Simulation summary

MnV3S8 in P63mc by r2SCAN meta-GGA → rms displacement along one axis at 0 K (Mn) 0.043 Å, rms displacement along one axis at 0 K (V) 0.046 Å, rms displacement along one axis at 0 K (S) 0.051 Å
YCuMnTe3 in Cmcm by r²SCAN+rVV10 → rms displacement along one axis at 0 K (Y) 0.044 Å, rms displacement along one axis at 0 K (Cu) 0.053 Å, rms displacement along one axis at 0 K (Mn) 0.053 Å, rms displacement along one axis at 0 K (Te) 0.041 Å
Sr4Hf3SnO12 in P-1 by r2SCAN meta-GGA → rms displacement along one axis at 0 K (Sr) 0.041 Å, rms displacement along one axis at 0 K (Hf) 0.027 Å, rms displacement along one axis at 0 K (Sn) 0.028 Å, rms displacement along one axis at 0 K (O) 0.059 Å
CrTeSe4 in P2/m by r²SCAN+rVV10 → rms displacement along one axis at 0 K (Cr) 0.043 Å, rms displacement along one axis at 0 K (Te) 0.038 Å, rms displacement along one axis at 0 K (Se) 0.043 Å
AgCuAl2S4 in I-42m by r2SCAN meta-GGA → rms displacement along one axis at 0 K (Ag) 0.052 Å, rms displacement along one axis at 0 K (Cu) 0.055 Å, rms displacement along one axis at 0 K (Al) 0.052 Å, rms displacement along one axis at 0 K (S) 0.051 Å
Na2MnP2O7 in P-1 by r²SCAN+U → rms displacement along one axis at 0 K (Na) 0.076 Å, rms displacement along one axis at 0 K (Mn) 0.045 Å, rms displacement along one axis at 0 K (P) 0.043 Å, rms displacement along one axis at 0 K (O) 0.065 Å
Sr11In7 in Fm-3m by r2SCAN meta-GGA → rms displacement along one axis at 0 K (Sr) 0.052 Å, rms displacement along one axis at 0 K (In) 0.047 Å
Ba2Ta15O32 in R-3 by r2SCAN meta-GGA → rms displacement along one axis at 0 K (Ba) 0.044 Å, rms displacement along one axis at 0 K (Ta) 0.027 Å, rms displacement along one axis at 0 K (O) 0.054 Å
CrO(OH) in Pmn21 by r²SCAN+U → rms displacement along one axis at 0 K (Cr) 0.035 Å, rms displacement along one axis at 0 K (O) 0.050 Å, rms displacement along one axis at 0 K (H) 0.113 Å
MgGaAlO4 in P4122 by r2SCAN meta-GGA → rms displacement along one axis at 0 K (Mg) 0.047 Å, rms displacement along one axis at 0 K (Ga) 0.035 Å, rms displacement along one axis at 0 K (Al) 0.041 Å, rms displacement along one axis at 0 K (O) 0.050 Å
CdZn4Se4S in Imm2 by r2SCAN meta-GGA → rms displacement along one axis at 0 K (Cd) 0.045 Å, rms displacement along one axis at 0 K (Zn) 0.049 Å, rms displacement along one axis at 0 K (Se) 0.042 Å, rms displacement along one axis at 0 K (S) 0.051 Å
Sc5SiS4 in I4/m by r2SCAN meta-GGA → rms displacement along one axis at 0 K (Sc) 0.047 Å, rms displacement along one axis at 0 K (Si) 0.046 Å, rms displacement along one axis at 0 K (S) 0.048 Å
ZnGa2O4 in Imma by r2SCAN meta-GGA → rms displacement along one axis at 0 K (Zn) 0.040 Å, rms displacement along one axis at 0 K (Ga) 0.035 Å, rms displacement along one axis at 0 K (O) 0.051 Å
Cu2Al2TeS3 in C2 by r2SCAN meta-GGA → rms displacement along one axis at 0 K (Cu) 0.053 Å, rms displacement along one axis at 0 K (Al) 0.052 Å, rms displacement along one axis at 0 K (Te) 0.037 Å, rms displacement along one axis at 0 K (S) 0.050 Å
Sc3MgN in Pm-3m by r2SCAN meta-GGA → rms displacement along one axis at 0 K (Sc) 0.046 Å, rms displacement along one axis at 0 K (Mg) 0.055 Å, rms displacement along one axis at 0 K (N) 0.057 Å
Na6MnSe4 in P63mc by r²SCAN+rVV10 → rms displacement along one axis at 0 K (Na) 0.076 Å, rms displacement along one axis at 0 K (Mn) 0.049 Å, rms displacement along one axis at 0 K (Se) 0.050 Å
scheelite ThGeO4 by r2SCAN meta-GGA → rms displacement along one axis at 0 K (Th) 0.027 Å, rms displacement along one axis at 0 K (Ge) 0.033 Å, rms displacement along one axis at 0 K (O) 0.056 Å
MgAlCrO4 spinel in Imma by r²SCAN+U → rms displacement along one axis at 0 K (Mg) 0.047 Å, rms displacement along one axis at 0 K (Al) 0.042 Å, rms displacement along one axis at 0 K (Cr) 0.035 Å, rms displacement along one axis at 0 K (O) 0.049 Å
NaSmTe2 in R-3m by r²SCAN+rVV10 → rms displacement along one axis at 0 K (Na) 0.077 Å, rms displacement along one axis at 0 K (Sm) 0.039 Å, rms displacement along one axis at 0 K (Te) 0.040 Å
Hf3ZrO8 in P1 by r2SCAN meta-GGA → rms displacement along one axis at 0 K (Hf) 0.027 Å, rms displacement along one axis at 0 K (Zr) 0.031 Å, rms displacement along one axis at 0 K (O) 0.052 Å
ZnRhF7 in Imma by r2SCAN meta-GGA → rms displacement along one axis at 0 K (Zn) 0.046 Å, rms displacement along one axis at 0 K (Rh) 0.041 Å, rms displacement along one axis at 0 K (F) 0.072 Å
Lu2GeO5 in Pnma by r2SCAN meta-GGA → rms displacement along one axis at 0 K (Lu) 0.029 Å, rms displacement along one axis at 0 K (Ge) 0.032 Å, rms displacement along one axis at 0 K (O) 0.053 Å
ScInF6 in R-3 by r2SCAN meta-GGA → rms displacement along one axis at 0 K (Sc) 0.043 Å, rms displacement along one axis at 0 K (In) 0.036 Å, rms displacement along one axis at 0 K (F) 0.069 Å
Sr5Au2O8 in I4/mmm by r2SCAN meta-GGA → rms displacement along one axis at 0 K (Sr) 0.041 Å, rms displacement along one axis at 0 K (Au) 0.029 Å, rms displacement along one axis at 0 K (O) 0.058 Å